{"compound": "orthorhombic CaVO3", "space_group": "Pnma", "method": "r2SCAN+U", "swelling on filling with Li [%]": 13.7, "mean voltage on filling with Li [V]": 0.83, "energy above rivals once filled with Li [meV per atom]": 160, "Li atoms taken up per formula unit": 1, "mean binding energy of Li in the voids [eV]": 0.83}